DFT results

| crystal | space group | functional | unit cell volume (4 atoms) [Å³] |
|---|---|---|---|
| 4H-Au | P63/mmc | HSE06 | 70.29 |